Within r²SCAN+rVV10, NiCo3S4 [I-42m, No. 121] (remark: the magnetic order is undecided) is found to have a total magnetic moment of 1.00 μB/formula unit. Within r2SCAN, Ru4SiPb [P-6m2, No. 187] (remark: another spin order may be lower) is found to have a total spin moment of 2.83 μB/formula unit. VIr4Fe3 [I4/mmm, No. 139] was studied in PBEsol (remark: not the ground state; doubtful: it relaxed to a cell whose proportions differ from the given one's by over 8%), where its magnetic moment per formula unit equals 5.17 μB. Within r2SCAN, SrOsOF4 [C2/c, No. 15] is found to have a magnetic moment per formula unit of 0.00 μB. Cu16Zn7Sn8VS32 [P1, No. 1] was studied in r2SCAN (remark: the magnetic order is undecided), where its net magnetic moment equals 2.98 μB per formula unit. MnZnPI [Cm, No. 8] was studied in PBE, where its net magnetic moment equals 0.00 μB/formula unit. Ti6CCl14 [Cmce, No. 64] was studied in r²SCAN+U, where its magnetic moment equals 0.00 μB per formula unit. SmAgSe2 [P-421m] was studied in r²SCAN+rVV10 (remark: 4f moments left out), where its total magnetic moment equals 0.00 μB/formula unit. MnFeVO4 [P4122] was studied in r²SCAN+U, where its magnetic moment per formula unit equals 2.00 μB. Within r2SCAN, Ba2Pd3Ag14 [R-3m, No. 166] is found to have a total magnetic moment of 0.00 μB per formula unit. Within r2SCAN, DyCl3 [C2/m] (remark: 4f moments left out) is found to have a magnetic moment per formula unit of 0.00 μB. Mg2Pd6B [Fm-3m] was studied in r2SCAN, where its net moment m per formula unit equals 0.00 Bohr magnetons. LiCdZnGaO4 [Pc, No. 7] was studied in r2SCAN, where its magnetic moment per formula unit equals 0.00 μB. TaZrMn4 [F-43m, No. 216] was studied in r2SCAN (remark: another spin order may be lower), where its net magnetic moment equals 5.50 μB/formula unit. Within r²SCAN+rVV10, MnFe8Pt2Pd [Amm2] (remark: not the ground state) is found to have a magnetic moment of 28.89 μB/formula unit. Co3MnO6 [R3, No. 146] was studied in PBE, where its net moment m per formula unit equals 2.0 Bohr magnetons. Within r2SCAN, Fe2VAl [Fm-3m, No. 225] is found to have a total magnetic moment of 0.00 μB per formula unit. NiFe [C2/m, No. 12] was studied in optB86b-vdW, where its total magnetic moment equals 3.12 μB/formula unit. Fe15O16 [C2/m, No. 12] was studied in r²SCAN+U, where its magnetic moment equals 2.00 μB/formula unit. Ag2MnTeO6 [R3] was studied in mBEEF, where its net moment equals 3.0 μB/formula unit. Within r2SCAN, Cd3PoSe2 [Imm2, No. 44] is found to have a total spin moment of 0.00 μB/formula unit. Nd2Ge3O9 [P-1, No. 2] was studied in r2SCAN (remark: 4f moments left out), where its magnetic moment per formula unit equals 0.00 μB. Within r²SCAN+rVV10, NaIn2AsSe2 [I-4m2, No. 119] is found to have a total spin moment per formula unit of 0.00 μB. Within PBEsol, ZrMnZn3Hg [R3m, No. 160] (remark: another spin order may be lower) is found to have a M_tot of 1.21 μB per formula unit. Within r²SCAN+rVV10, KAgAuP3 [Cc, No. 9] is found to have a magnetic moment of 0.00 μB/formula unit. RhPd5Pt4 [C2/m, No. 12] was studied in r2SCAN, where its total spin moment per formula unit equals 4.51 μB. Within r2SCAN, SrCa2Si2As4 [C2/c, No. 15] is found to have a magnetic moment per formula unit of 0.00 μB. Bi2PtO4 [P4/ncc] was studied in r²SCAN+rVV10, where its net magnetic moment equals 0.00 μB/formula unit. Within PBE, MnCoPdNi [Pmm2, No. 25] (remark: another spin order may be lower) is found to have a net moment m per formula unit of 6.30 Bohr magnetons. Mg3FeO6 [P1, No. 1] was studied in r2SCAN, where its M_tot equals 0.00 μB per formula unit. Within r2SCAN, Sc2Zr3N6 [C2/m, No. 12] is found to have a total spin moment of 0.00 μB per formula unit. Within r2SCAN, CuIn4 [Im-3m] is found to have a net magnetic moment of 0.00 μB per formula unit.